Computed values

Q: What does DFT (r2SCAN) give for Y3Ni8Al [R3m]?
A: The number of electrons in occupied 4d states per Y atom is 2.4, the centre of gravity of the occupied Y 4d states with respect to the Fermi energy is -2.72 eV, the number of electrons in occupied 3d states per Ni atom is 8.9, the centre of gravity of the occupied Ni 3d states with respect to the Fermi energy is -1.94 eV, the number of electrons in occupied 3p states per Al atom is 2.3 and the centre of gravity of the occupied Al 3p states with respect to the Fermi energy is -3.51 eV.

Q: What does HSE03 give for MgCd2ZnTe3S [Cm]?
A: The computed electronic band gap is 1.64 eV.

Task: estimate the DFT-LDA result for TiMoGe2Si2 [Amm2].
Answer: mean atomic volume 14.1 A^3/atom

Q: What does hybrid DFT (HSE06) give for Y3AuO [Pnma]?
A: The computed electronic band gap is 0.00 eV.

Q: What does r²SCAN+rVV10 give for C9H5NO3 [Pbcn]?
A: The hull distance is 370 meV per atom, the atomisation energy per atom is 5.41 eV atom⁻¹ and the D_calc is 1.57 g/cm3.

Task: estimate the DFT (r2SCAN) result for ScNi4Al8 [I4/mmm].
Answer: elastic constant C11 297 GPa, elastic constant C12 70.4 GPa, elastic constant C13 60.7 GPa, elastic constant C33 278 GPa, elastic constant C44 75.6 GPa and elastic constant C66 96.6 GPa

Q: What does DFT (r2SCAN) give for the (0001) surface of Ba3CaIr2O9 [P-3m1] (ending in Ca over Ba)?
A: The vacuum work function is 1.86 eV.

Task: estimate the r²SCAN with HSE06 band edges result for a H interstitial defect in Ag2SiO3 [P212121] (in equilibrium with the phases into which the crystal would decompose).
Answer: formation energy with the Fermi level at midgap 0.99 eV

Task: estimate the r²SCAN+U result for La2FeO5 [Pnma].
Answer: density of states at the Fermi level 0.091 per eV per atom

Q: What does DFT (r2SCAN) give for La6PdAg2 [Amm2]?
A: The density of states at the Fermi level is 0.92 per eV per atom.

Q: What does DFT (r2SCAN) give for SrCaPtGa [Amm2] (remark: metallic, and in good metals electrons carry most of the heat)?
A: The B/G ratio is 2.13, the speed of longitudinal sound waves is 3.23 km s⁻¹, the transverse acoustic velocity is 1.74 km s⁻¹, the average elastic wave velocity vm is 1.94 km s⁻¹, the Debye temperature is 192 K and the lower limit of lattice thermal conductivity is 0.41 W m⁻¹ K⁻¹.

Task: estimate the DFT (PBEsol) result for Sr2In2O5 (100) [C2/m] (14.4 Å film).
Answer: surface ionisation energy 4.11 eV

Q: What does DFT (r2SCAN) give for Na3MoN3 [Cc]?
A: The E_form is -0.51 eV atom⁻¹.

Q: What does DFT (r2SCAN) give for CoTeBr [P3m1]?
A: The mh* (harmonic average over directions) is 1.609 mₑ.

Q: What does r²SCAN+U+rVV10 give for CsMn2SnBr8 [P-3]?
A: The computed electronic band gap is 0.20 eV.

Task: estimate the r²SCAN with spin–orbit coupling result for K4AuBr2Cl [P2/m].
Answer: valence-band spin splitting Δv 0.00 meV, linear spin-splitting coefficient for holes 0.00 eV Å, conduction-electron spin splitting 0.00 meV and CB spin-splitting coefficient α 0.00 eV Å

Task: estimate the DFT (r2SCAN) result for LiAg2Ga3O6 [C2/m].
Answer: lowest optical phonon frequency at Γ (imaginary shown as negative) 86.35 cm^-1, ε∞ (isotropic average) 4.581 and n∞ (orientational average) 2.140

Q: What does r²SCAN+rVV10 give for CuBi3 [Cmce]?
A: The E_form is 0.14 eV atom⁻¹.

Task: estimate the DFT (r2SCAN) result for Ca4MgRh (001) [C2/c] (outermost layer Ca, subsurface Ca and MgRh).
Answer: Ca surface-atom displacement along the outward normal, referenced to the slab center 0.12 Å

Task: estimate the hybrid DFT (HSE06) result for a F-on-O substitution in SrCu2O2 [I41/amd] (remark: further charges may be stable).
Answer: (1+/1-) CTL above the VBM 2.13 eV and (1+/1-) CTL below the CBM 1.06 eV

Q: What does hybrid DFT (HSE06) give for a complex of a Ca-on-Ga substitution and a Mn-on-Ga substitution in wurtzite GaN [P63mc] (remark: shallow levels aren't counted)?
A: The q_max (most positive stable charge) is 1 e and the lowest stable q is -2 e.

Task: estimate the r²SCAN+rVV10 result for HgVSe2 [P63/mmc].
Answer: electronic density of states N(EF) with SO coupling 0.24 per eV per atom

Q: What does DFT (r2SCAN) give for MgB12C2 [C2/c]?
A: The hull distance is 0.0 meV per atom, the atomisation energy per atom is 6.28 eV atom⁻¹ and the D_calc is 2.67 g/cm3.

Task: estimate the r²SCAN+rVV10 with HSE06 band edges result for orthorhombic SrZrO3(010) on a SrTiO3(110) substrate.
Answer: VBO (SrZrO3 − SrTiO3) -0.0209 eV and CBO (SrZrO3 − SrTiO3) 1.95 eV
Experiment gives the interface of SrZrO3 with SrTiO3 a valence band offset of 0.5 eV (SrTiO3's edge is the higher).

Task: estimate the r²SCAN+rVV10 result for Ag3ReI2Cl6 [C2/m].
Answer: computed band gap Eg of the nonmetallic spin channel 1.15 eV

Task: estimate the hybrid DFT (HSE06) result for LiMg2CdAlS5 [C2].
Answer: computed smallest direct band-gap energy Eg,dir 4.17 eV

Q: What does r²SCAN+rVV10 give for NaCu2TaSe4 [P-42m]?
A: The computed electronic band gap is 1.74 eV.

Task: estimate the DFT (r2SCAN) result for BaRh2B2N [I4/mmm].
Answer: ωp 4.53 eV, rms Fermi velocity ⟨v_F²⟩^(1/2) 7.42 ×10⁵ m/s, λ × ρ0 18.5 ×10⁻¹⁶ Ω m², plasma frequency along the direction where it is lowest 1.73 eV, plasma frequency along the direction where it is highest 5.41 eV and resistivity × MFP along the best axis 12.9 ×10⁻¹⁶ Ω m²

Task: estimate the r²SCAN and r²SCAN+rVV10 result for Ba5P2OS [Cmc21].
Answer: ωLO,max 378 cm^-1

Q: What does r²SCAN+rVV10 give for Rb2LiGaCl6 [P-3m1]?
A: The number of electrons in occupied 4p states per Rb atom is 6.0, the occupied Rb 4p band centre relative to the VBM is -8.64 eV, the number of electrons in occupied 4s states per Ga atom is 0.9, the occupied Ga 4s band centre relative to the VBM is -6.97 eV, the number of electrons in occupied 4p states per Ga atom is 1.6 and the number of electrons in occupied 3p states per Cl atom is 5.6.

Task: estimate the DFT (r2SCAN) result for MnCoGa2 [P4/mmm].
Answer: number of electrons in occupied 3d states per Mn atom 5.8, centre of gravity of the occupied Mn 3d states with respect to the Fermi energy -2.46 eV, number of electrons in occupied 3d states per Co atom 8.0, centre of gravity of the occupied Co 3d states with respect to the Fermi energy -1.66 eV, number of electrons in occupied 4s states per Ga atom 1.1 and centre of gravity of the occupied Ga 4s states with respect to the Fermi energy -7.49 eV

Q: What does DFT (r2SCAN) give for Sr4AgZn [P4/mmm] (remark: metallic, and in good metals electrons carry most of the heat)?
A: The B/G ratio is 1.72, the speed of longitudinal sound waves is 2.90 km s⁻¹, the transverse acoustic velocity is 1.66 km s⁻¹, the average elastic wave velocity vm is 1.84 km s⁻¹, the Debye temperature is 164 K and the lower limit of lattice thermal conductivity is 0.31 W m⁻¹ K⁻¹.